formula	symmetry	functional	remark	result
IrRh2Pt12	I4/m	vdW-DF2	-	unit cell volume 509.6 Å³; number of formula units Z 2
Cu-In-Sn compound CuInSn	Ima2	r2SCAN+rVV10	-	unit cell volume (Z = 4) 236.3 Å³
tantalum ruthenium silicide (Ta2RuSi2)	P4/mbm	optB88-vdW	-	unit cell volume 152.6 Å³; number of formula units Z 2
BaSrNF	R3m	DFT (r2SCAN)	-	volume of the unit cell (hexagonal axes, Z = 3) 249.7 Å³
CdPbSSe	R3m	PW91	-	unit cell volume (hexagonal axes) 388.6 Å³; number of atoms in the cell 12
Ni3TeO6	Ia-3	DFT (r2SCAN)	-	cell volume (Z = 8) 853.6 Å³
ilmenite MgTiO3	-	DFT (PBE)	-	unit cell volume (hexagonal axes, 30 atoms) 315.7 Å³
H2O	Cmc2_1	rev-vdW-DF2	-	cell volume (Z = 8) 233.1 Å³
W-Sn compound W3Sn2	P-3m1	DFT (r2SCAN)	-	conventional cell volume 1837 Å³; number of atoms in the cell 80
iridium germanide (IrGe2)	I4/mcm	DFT (r2SCAN)	-	volume of the unit cell (Z = 4) 190.7 Å³
Ga2Al2TeSe5	Cm	HSE06+D3(BJ)	-	volume of the unit cell 455.1 Å³; number of formula units Z 2
copper zinc rhodium oxide (CuZn3RhO5)	P3m1	DFT (r2SCAN)	-	cell volume V 236.0 Å³; number of formula units Z 2; volume per atom 11.80 Å³
Cs2RbTaS2Se2	Fmm2	DFT (PBEsol)	-	conventional cell volume 1162 Å³; number of formula units Z 4
barium oxide (BaO2)	Cmcm	hybrid DFT (HSE06)	doubtful: it relaxed to a cell whose proportions differ from the given one's by over 8%	cell volume V (12 atoms) 249.9 Å³; volume per atom 20.83 Å³
NaHfTaV2Ge2O	P4/nmm	DFT (r2SCAN)	-	unit-cell volume (Z = 2) 250.6 Å³
ordered Zr0.5Ti0.5PdSi	R3m	DFT (r2SCAN)	-	unit cell volume (hexagonal axes) 318.6 Å³; number of atoms in the cell 18
Sc-Pd-Cu-Ni compound ScPdCu3Ni	R3m	DFT (PBEsol)	-	unit-cell volume (hexagonal axes, 18 atoms) 234.0 Å³
H2ZrTeO6	R-3	DFT (PBE)	-	unit cell volume (hexagonal axes) 283.1 Å³; number of atoms in the cell 30
cubic GaV4Se8	-	DFT (r2SCAN)	-	unit cell volume (52 atoms) 1060 Å³
KLi2AsBr6	R-3	r2SCAN+rVV10	-	unit cell volume (hexagonal axes) 894.0 Å³; number of formula units Z 3
thallium mercury sulfide (Tl2Hg3S4)	C2/c	r2SCAN+rVV10	-	unit cell volume 915.8 Å³; number of atoms in the cell 36
Ti4TaMo	C2/m	DFT (r2SCAN)	-	cell volume V 202.3 Å³; number of formula units Z 2
Fe-Co-Pd-Ni compound Fe2CoPdNi4	Pmmm	SCAN	-	unit-cell volume (8 atoms) 90.56 Å³
Ti-Ni-Co-Al compound TiNiCoAl	P4mm	MACE-MPA-0 (machine-learned potential)	-	unit cell volume 50.60 Å³; number of formula units Z 1
GeP2	Pbam	DFT (r2SCAN)	-	volume of the conventional unit cell (Z = 8) 543.4 Å³; volume per atom 22.64 Å³
barium strontium gold arsenide (BaSrAuAs)	F-43m	rSCAN	-	unit-cell volume (Z = 4) 479.5 Å³
hafnium molybdenum silicide (HfMoSi4)	P4/mmm	DFT (r2SCAN)	-	cell volume V (6 atoms) 87.50 Å³
LaHI2	P6_3/mmc	r2SCAN+rVV10	-	volume of the unit cell 239.3 Å³; number of formula units Z 2
SnNb2O5F	Pmm2	DFT (r2SCAN)	-	conventional cell volume (9 atoms) 129.2 Å³; volume per atom 14.35 Å³
PbSiGe6	I-4	GFN1-xTB (tight binding)	-	unit cell volume 411.3 Å³; number of atoms in the cell 16
barium carbide (Ba3C)	Cmme	rev-vdW-DF2	-	unit cell volume 662.2 Å³; number of formula units Z 4; volume per atom 41.39 Å³
Ir-Pd-Pt compound Ir4PdPt3	I4/mmm	DFT (r2SCAN)	-	unit cell volume 234.6 Å³; number of formula units Z 2